Calculated properties

We ran r2SCAN+U on Fe4 Nb3 O12 Rb1 (space group P1, #1) and found that its net magnetic moment is 0.00 μB/formula unit.

When Sc1 Sn1 Te3 (space group P21/m, #11) is calculated with DFT (r2SCAN), the net magnetic moment is 0.00 μB/formula unit.

We ran DFT (r2SCAN) on Co1 Fe1 Mn2 Ni1 (space group Cmcm, #63) and found that its net magnetic moment is 0.00 μB/formula unit.

When B1 Ca2 N1 (space group C2/m, #12) is calculated with r2SCAN+rVV10, the net magnetic moment is 0.00 μB/formula unit.